{"formula": "Y3Rh2Au", "sg": "P4/mmm, #123", "xc": "DFT (r2SCAN)", "stiffness coefficient c11 [GPa]": 148, "stiffness coefficient c12 [GPa]": 91.6, "stiffness coefficient c13 [GPa]": 82.7, "stiffness coefficient c33 [GPa]": 154, "stiffness coefficient c44 [GPa]": 33.7, "stiffness coefficient c66 [GPa]": 33.0}
{"formula": "Ba8PdAg2Au", "sg": "P2/m, #10", "xc": "DFT (r2SCAN)", "remark": "metallic, and in good metals electrons carry most of the heat", "Pugh's ductility index (B/G)": 2.25, "speed of sound (longitudinal) [km s⁻¹]": 2.29, "shear wave velocity [km s⁻¹]": 1.21, "average acoustic velocity [km s⁻¹]": 1.36, "Debye characteristic temperature [K]": 110, "κL,min [W m⁻¹ K⁻¹]": 0.19}
{"formula": "Ga27As26N", "sg": "F-43m", "xc": "DFT (r2SCAN)", "mean atomic volume [Å^3/atom]": 22.2}
{"formula": "C5H12N2O", "sg": "C2/c, #15", "xc": "r²SCAN+rVV10", "effective mass of electrons [mₑ]": 1.10}
{"formula": "SnGeSi4", "sg": "Imm2, #44", "xc": "DFT (r2SCAN)", "lowest zone-center optical phonon frequency (negative if imaginary) [cm-1]": 82.08, "direction-averaged lattice contribution to the thermal conductivity at 300 K [W m⁻¹ K⁻¹]": 54.81, "direction-averaged lattice contribution to the thermal conductivity at 300 K with every element isotopically pure [W m⁻¹ K⁻¹]": 62.61}
{"formula": "W2NiIr", "sg": "Pmm2, #25", "xc": "DFT (r2SCAN)", "plasma frequency [eV]": 5.32, "vF,rms [×10⁵ m/s]": 5.01, "bulk resistivity × electron mean free path [×10⁻¹⁶ Ω m²]": 9.13, "lowest Drude plasma frequency [eV]": 4.09, "ħω_p (max) [eV]": 6.59, "product of bulk resistivity and mean free path (ρ0λ) along the optimal axis [×10⁻¹⁶ Ω m²]": 6.39}
{"formula": "NiCN2", "sg": "R-3m", "case": "-4.5% biaxial strain in the (0001) plane", "xc": "hybrid DFT (HSE06)", "highest Gamma-point phonon wavenumber of the calculated cell [cm-1]": 2288, "max. atomic spin moment ms [μB]": 1.626, "E(ε) − E(0) [meV per atom]": 28.01, "average in-plane stress (tensile positive) [GPa]": -10.60}
{"formula": "Y2Mg2Co", "sg": "C2/c, #15", "xc": "DFT (r2SCAN)", "electric field gradient Vzz at Co [×10²¹ V/m²]": -4.00, "η of the EFG at Co": 0.69, "magnitude of CQ(Co) [MHz]": 40.6, "highest zero-field quadrupole resonance frequency of the Co nuclei [MHz]": 8.25}
{"formula": "LiC2O2", "sg": "C2/m, #12", "case": "ε_biax = -1% in the (010) plane", "xc": "DFT-PBEsol", "remark": "without LO-TO splitting", "highest Γ-point phonon frequency [cm-1]": 1838}
{"formula": "titania-II", "sg": "Pbcn, #60", "experiment": "density = 4.37 g/cm³ (srilankite); TiO2 (phase not stated): cohesive energy = 1913 kJ/mol (standard enthalpy of atomisation at 298 K)", "xc": "DFT (r2SCAN)", "mass density [g cm⁻³]": 4.33, "cohesive energy Ec [eV atom⁻¹]": 6.77}
{"formula": "SrIrGe3", "sg": "I4mm", "case": "-0.75% uniaxial strain along [110]", "xc": "optB88-vdW", "DOS within ~0.2 eV of EF [states/eV per atom]": 0.335}
{"formula": "TaNiS5", "sg": "Cmcm, #63", "xc": "r²SCAN+rVV10", "N(EF) [per eV per atom]": 0.21}
{"formula": "Sr2BiGaS5", "sg": "Cmc21, #36", "xc": "r²SCAN+rVV10", "avg. on-site spring constant k of Sr [N/m]": 72, "avg. on-site spring constant k of Bi [N/m]": 123, "avg. on-site spring constant k of Ga [N/m]": 171, "avg. on-site spring constant k of S [N/m]": 101}
{"formula": "BaCaZnBi2", "sg": "Cmc21", "xc": "DFT-PBEsol", "lowest zone-center optical phonon frequency (negative if imaginary) [cm-1]": 40.05}
{"formula": "La2Pd3Zn4Ga", "sg": "P-4m2, #115", "xc": "DFT (r2SCAN)", "ρλ along the worst axis [×10⁻¹⁶ Ω m²]": 39.3}
{"formula": "Y2BiSbO8", "sg": "Cmmm, #65", "xc": "DFT (LDA)", "calculated energy gap [eV]": 0.62}
{"formula": "Rb4LaNp3Se8", "sg": "R-3m, #166", "xc": "r²SCAN+rVV10", "magnetic moment per atom [μB per atom]": 0.75}
{"formula": "Hf2MoCu", "sg": "P4/mmm, #123", "xc": "DFT (r2SCAN)", "mean atomic volume [Å^3/atom]": 17.5}
{"formula": "ZrNiGe", "sg": "P21/m, #11", "xc": "DFT (r2SCAN)", "mean net atomic charge of Zr from Bader analysis [e]": 1.54, "mean net atomic charge of Ni from Bader analysis [e]": -0.48, "mean net atomic charge of Ge from Bader analysis [e]": -1.06}
{"formula": "Rb2Ca2O3", "sg": "P21/c", "xc": "DFT (r2SCAN)", "hole mass along an axis tilted 14° from [101] [mₑ]": 5.9, "hole mass along an axis tilted 11° from [10−1] [mₑ]": 8.2, "b-axis hole effective mass [mₑ]": 12}
{"formula": "VMoO5 (vanadyl molybdate)", "sg": "Cm, #8", "xc": "r²SCAN+U", "stiffness coefficient c11 [GPa]": 165, "stiffness coefficient c12 [GPa]": 76.5, "stiffness coefficient c13 [GPa]": 52.1, "stiffness coefficient c22 [GPa]": 334, "stiffness coefficient c23 [GPa]": 37.5, "stiffness coefficient c33 [GPa]": 112}
{"formula": "A15 V3Al", "case": "ε_biax = +1% in the (001) plane", "xc": "DFT-PBEsol", "remark": "doubtful", "E(ε) − E(0) [meV per atom]": -3.413}
{"formula": "TiFeCoAl", "sg": "F-43m, #216", "xc": "DFT (r2SCAN)", "mean atomic volume [Å^3/atom]": 11.9}
{"formula": "Sn6Ge7Pb3", "sg": "Pm, #6", "xc": "vdW-DF-C09", "DOS within ~0.4 eV of EF [states/eV per atom]": 0.199}